{"compound": "Ti3CrC", "space_group": "Cmcm", "method": "r²SCAN", "magnetic moment [μB/formula unit]": 0.00}
{"compound": "orthorhombic SrTi2O5", "space_group": "#59", "method": "HSE", "total spin moment [μB/formula unit]": 0.00}
{"compound": "cubic Th3Ni3P4", "space_group": "#220", "method": "r²SCAN", "magnetic moment [μB/formula unit]": 0.00}
{"compound": "orthorhombic Sr3Mn2O5", "space_group": "#65", "method": "r²SCAN", "remark": "another spin order may be lower", "M_tot [μB per formula unit]": 7.03}
{"compound": "orthorhombic Ti3Sn", "space_group": "#63", "method": "GGA-PBEsol", "net moment [μB/formula unit]": 0.00}
{"compound": "trigonal Hf3TaFe8", "space_group": "#156", "method": "r²SCAN", "magnetic moment [μB/formula unit]": 15.26}
{"compound": "VMoB2", "space_group": "Amm2", "method": "r²SCAN", "net magnetic moment per f.u. [μB]": 0.00}
{"compound": "monoclinic Mg2ZnNiO4", "space_group": "#6", "method": "GGA-PBEsol", "remark": "another spin order may be lower", "net magnetic moment [μB per formula unit]": 2.0}
{"compound": "Cs5S2Cl", "space_group": "P212121", "method": "r2SCAN+rVV10", "magnetic moment [μB/formula unit]": 0.00}
{"compound": "monoclinic Rb4NaTiWO3F9", "space_group": "#6", "method": "r²SCAN", "total magnetic moment per formula unit [μB]": 0.00}
{"compound": "tetragonal Na6CeO5", "space_group": "#107", "method": "r²SCAN", "net moment [μB/formula unit]": 0.00}
{"compound": "CsAlO2", "space_group": "I4/mmm", "method": "r2SCAN0", "total magnetic moment [μB per formula unit]": 0.00}